CaO$_{4}$Sb (space group P-1) was studied in DFT (PBEsol), where its elastic-constant Debye temperature T$_{D}$ equals 395.4 K.

the WSi-terminated W5Si3-type W$_{5}$Si$_{3}$(110)/Bi(0001) interface was studied in r2SCAN+rVV10, where its reversible work per unit area to separate the interface into two free surfaces equals 1.96 J/m2, its contact angle θ equals 0 degrees and its metal–substrate distance equals 1.85 angstrom.

Within HSE06 + spin-orbit coupling, electrons as charge carriers in ScVO$_{4}$ (scandium orthovanadate) (space group Cmcm) is found to have a (PF/τ)_max (300 K, abs(S) ≥ 100 μV/K) of 4.9 ×10¹⁰ W/(m K² s).

Within DFT (PBEsol), Bi$_{4}$Sc$_{5}$Te (space group I4/mmm) is found to have a mean atomic volume of 25.9 Å³/atom.

AgLaSrTe$_{3}$ (space group Pnma) was studied in hybrid DFT (HSE06), where its calculated direct band gap equals 1.61 eV.

Within DFT (r2SCAN), MnTaZr (space group Imma) is found to have a volume dependence of the magnetic moment, ∂ln m/∂ln V of 1.92 and a bulk modulus −V(∂P/∂V) of 120 GPa.

Li$_{6}$O$_{6}$RbSb (space group R-3m) was studied in DFT (r2SCAN), where its ratio of bulk modulus to shear modulus equals 1.56, its longitudinal sound velocity equals 6.71 km/s, its transverse acoustic velocity equals 3.94 km/s, its v$_{m}$ equals 4.37 km/s, its Debye temperature equals 600 K and its κ$_{min}$ equals 1.7 W/(m K).

Within DFT (r2SCAN), Ba$_{2}$Ga$_{2}$Ge$_{2}$P (space group C2/m) is found to have a bare conduction-electron plasma energy E$_{p}$ of 2.98 eV, a lowest principal unscreened plasma frequency of 1.28 eV, a lowest plasmon energy of 11.97 eV, a solar absorptivity of the opaque material of 49 %, a fraction of daylight transmitted by a 10-nm-thick film of 25 % and a hyperbolic window width of 0.19 eV.